Formula, Symmetry, System, Theory, Remark, Result, measured
BiGaO3, "C2/c, No. 15", -, DFT-r2SCAN, -, theoretical density 9.03 g/cm^3; energy relative to the most stable decomposition products 62 meV per atom; atomization energy per atom 4.37 eV atom⁻¹, -
Ca2B6O11 (dicalcium hexaborate), "P2_1/c, No. 14", "neutral calcium-site vacancy, in the calcium-rich limit, 4e position at fractional coordinates 0.03, 0.01, 0.28", DFT-r2SCAN, -, unrelaxed defect formation energy 11.69 eV; net moment change 2 μB, -
TeSe2, C2, -, r2SCAN+rVV10, -, "max. principal κ_L (300 K, BTE, r2SCAN) 3.66 W/m·K", -
La2Rh4ZnGa3, "P-4m2, No. 115", -, DFT-r2SCAN, -, density of states at the Fermi energy 0.45 per eV per atom, -
Zn2V3O8, "R-3m, No. 166", -, r2SCAN+U, -, E above hull 68 meV per atom; theoretical density 4.84 g/cm^3, -
BaCuSb, "P6_3/mmc, No. 194", -, r2SCAN+D3(BJ), doubtful: it includes the strain energy of another functional's geometry, E_form -0.82 eV atom⁻¹, -
EuIrGe2, Cmcm, -, DFT-r2SCAN, -, number of 4s electrons per germanium atom in filled states 1.3; centroid of the occupied Ge 4s PDOS (E_F = 0) -9.04 eV; number of 4p electrons per germanium atom in filled states 2.7; centroid of the occupied Ge 4p PDOS (E_F = 0) -3.39 eV, -
Ca3Rh2Ge3O12, "Ia-3d, No. 230", -, DFT-r2SCAN, -, ∂E_g/∂p 17.8 meV/GPa; calculated band gap volume deformation potential -2.60 eV; calculated dE_g^dir/d ln V -2.52 eV; bulk modulus −V(∂P/∂V) 146 GPa, -
KCuF3, P4/mbm, -, r2SCAN+U, -, maximum sphere-projected spin moment 0.79 μB; min E(other magnetic orders) − min E(altermagnetic orders) -28 meV per magnetic atom, "ordered moment 0.46 μB (tetragonal polytype, P4/mbm, for Cu)"
La3AmO7, Cmcm, -, DFT-r2SCAN, -, E above hull 0.0 meV per atom; atomization energy per atom 6.53 eV atom⁻¹; theoretical density 7.26 g/cm^3; ΔE_f with SOC -3.494 eV atom⁻¹, -
BaMg5, "P6/mmm, No. 191", -, DFT-r2SCAN, -, absorption cross section per unit volume of a small sphere in water from 400 to 700 nm 17 μm²/μm³; absorption cross section per unit volume of a small sphere in water from 700 to 1350 nm 4.1 μm²/μm³, -
AcGaF6, "R-3m, No. 166", at 4 GPa, DFT-HSE06, -, calculated bandgap 8.79 eV, -
Pd2AuZn, P4/mmm, -, DFT-r2SCAN, -, average volume per atom 15.1 Å^3/atom, -
Ca2Rh3Li, "R-3m, No. 166", -, DFT-r2SCAN, -, average volume per atom 17.8 Å^3/atom, -
MnIr3, "P4/mmm, No. 123", (110) in-plane biaxial strain of +1.5%, PBEsol+DMFT, not the ground state, largest local d moment surviving at long times in the paramagnet 1.865 μB; instantaneous d-shell moment (maximum over sites) 2.685 μB; quasiparticle mass enhancement 2.620, -
Cs2UBr5Cl, I4mm, -, r2SCAN+U, -, saturation magnetisation μ_0M_s 0.067 T, -
Ba2NdMoO6, "P-1, No. 2", -, r2SCAN+U, -, electric field gradient V_zz at Ba -2.72 ×10²¹ V/m²; EFG asymmetry (Ba) 0.78; size of the Ba NMR quadrupolar coupling C_Q 15.5 MHz; highest pure quadrupole resonance frequency of barium 8.52 MHz; electric field gradient V_zz at Mo 6.63 ×10²¹ V/m²; EFG asymmetry (Mo) 0.11, -
Li2Si, "R-3m, No. 166", -, DFT-r2SCAN, -, interband ε_2 at 0.5 eV 0.04; interband ε_2 at 0.75 eV 9.2; interband ε_2 at 1 eV 8.6; interband ε_2 at 1.25 eV 6.2; interband ε_2 at 1.5 eV 7.3; interband ε_2 at 2 eV 2.4, -
V5Mn4C2, "I4/mmm, No. 139", "double counting: fixed, bands: pbesol, kelvin: 600", "PBEsol+DMFT at 600 K with a fixed double counting, paramagnetic", -, "paramagnetic DMFT band gap 0.0 eV; DMFT mass enhancement 1/Z 1.52; linear specific-heat coefficient γ (DMFT, per f.u.) 36.7 mJ/(mol K²); largest PM-state long-lived site magnetic moment along one axis calculated with DMFT 0.63 μB; highest DMFT-calculated instantaneous local moment along the quantization axis 2.10 μB", -
Pd12AlSb3, P4/mmm, -, DFT-r2SCAN, -, D(E_F) with spin-orbit interaction 0.47 per eV per atom, -
zinc-blende boron monophosphide, -, n-type conduction, HSE06 + SOC, -, Seebeck coefficient at 300 K and a carrier concentration of 1e+18 cm⁻³ -527 uV/K; Seebeck coefficient at 300 K and a carrier concentration of 1e+19 cm⁻³ -330 uV/K; Seebeck coefficient at 300 K and a carrier concentration of 1e+20 cm⁻³ -150 uV/K; Seebeck coefficient at 300 K and a carrier concentration of 1e+21 cm⁻³ -38 uV/K, -
HfZrCo2, Fm-3m, -, DFT-r2SCAN, -, G-modulus 75.8 GPa; Young's modulus E 193 GPa; Poisson's ratio 0.27; theoretical density 9.92 g/cm^3; bulk modulus −V(∂P/∂V) 142 GPa; universal anisotropy 0.01, -
Ca3GeSi2O9, P-1, -, DFT-r2SCAN, -, E_form -3.02 eV atom⁻¹, -
ordered Ti0.5Zr0.5TaGe, "I4mm, No. 107", -, PET-MAD-S 1.6 (machine-learned potential), -, E_form -0.61 eV atom⁻¹, -
MgFeAlO4, "P4_122, No. 91", -, r2SCAN+U, -, ω_max 751 cm^-1; highest zone-center longitudinal optical phonon frequency 739 cm^-1; centroid of the phonon DOS 421 cm^-1; equivalent Debye temperature for the first phonon frequency moment 809 K; maximum phonon gap 0 cm^-1; energy of zero-point lattice vibrations 78.4 meV per atom, "MgFeAlO4 (spinel, Fd-3m): Debye temperature 500 K"
MgLa2SiO6, R-3, -, DFT-HSE06, -, cell parameter a 5.390 angstrom; lattice constant c 13.09 angstrom; theoretical density 6.446 g/cm^3; ⟨d_NN⟩ 1.953 angstrom; min. La–1NN distance 2.474 angstrom; d_max from La to its first coordination shell 2.921 angstrom, -
Ti3VS8, "Immm, No. 71", -, DFT-PBEsol, -, average volume per atom 18.4 Å^3/atom, -
SrSc2In9, "P4/mmm, No. 123", -, DFT-r2SCAN, -, average Bader volume per Sr atom 18.6 Å3; average Bader volume per Sc atom 13.6 Å3; average Bader volume per In atom 27.4 Å3, -
CuAs7PS7Br, "P2_1/c, No. 14", "tellurium substitutional on bromine, 1 out of 4", HSE06+D3(BJ), -, substitution energy E_sub 2.46 eV, -
C4H6CuO5, Pmn21, -, GW (G₀W₀@r2SCAN), -, absolute energy difference between the majority- and minority-spin VBMs 0.04 eV; magnitude of the conduction-band-edge exchange splitting 2.46 eV; renormalisation factor Z at the valence-band maximum 0.73; CBM quasiparticle weight Z 0.68, -
C2H18MnN2O12S2, "P-1, No. 2", -, r2SCAN+U+rVV10, -, "number of 2p electrons per nitrogen atom in filled states 3.9; nitrogen 2p band centre (filled states only, valence band top at zero) -7.93 eV; number of 1s electrons per hydrogen atom in filled states 0.5; hydrogen 1s band centre (filled states only, valence band top at zero) -7.40 eV; number of 3d electrons per manganese atom in filled states 5.2; manganese 3d band centre (filled states only, valence band top at zero) -1.70 eV", -
PdH2, Fm-3m, -, DFT-HSE06, -, calculated bandgap 0.00 eV, -